Simulation summary

* AuSbSe [C2/c]: DFT-HSE06 theoretical band gap 0.41 eV
* Nb5Si3 [I4/mcm], at 12 GPa: DFT-HSE06 theoretical band gap 0.00 eV; vs experiment: Nb5Si3 (I4/mcm) at ambient pressure: band gap 0 eV (metallic, no gap)
* Fr₄RuO₅ [I4]: DFT-HSE06 theoretical band gap 1.69 eV
* In₄NP₃ [P3m1]: HSEsol theoretical band gap 0.00 eV